First-principles data

Formula, Symmetry, Method, Result
strontium magnesium gold germanide SrMgAuGe2, I-4m2, DFT (r2SCAN), average Bader charge of Sr 1.39 e; average Bader charge of Mg 1.57 e; average Bader charge of Au -1.04 e; average Bader charge of Ge -0.96 e
lithium tantalum selenide LiTaSe3, C2, DFT (r2SCAN), average Bader charge of Li 0.90 e; average Bader charge of Ta 1.93 e; average Bader charge of Se -0.94 e
La8PdGa2 intermetallic, C2/m, DFT (r2SCAN), average Bader charge of La 0.69 e; average Bader charge of Pd -1.97 e; average Bader charge of Ga -1.76 e
Hf2Ni2Ga intermetallic, P4/mbm, DFT (r2SCAN), average Bader charge of Hf 1.56 e; average Bader charge of Ni -1.29 e; average Bader charge of Ga -0.54 e
ScHf2Fe, Cmcm, DFT (r2SCAN), average Bader charge of Sc 1.31 e; average Bader charge of Hf 0.41 e; average Bader charge of Fe -2.13 e
calcium palladium copper germanide Ca2Pd3CuGe4, P-4m2, DFT (r2SCAN), average Bader charge of Ca 1.44 e; average Bader charge of Pd -0.81 e; average Bader charge of Cu -0.13 e; average Bader charge of Ge -0.08 e
KInW2O8, P-3m1, DFT (r2SCAN), average Bader charge of K 0.89 e; average Bader charge of In 2.15 e; average Bader charge of W 2.97 e; average Bader charge of O -1.12 e
Ho3Cu4Sn4 intermetallic, Immm, DFT (r2SCAN), average Bader charge of Ho 1.54 e; average Bader charge of Cu -0.36 e; average Bader charge of Sn -0.79 e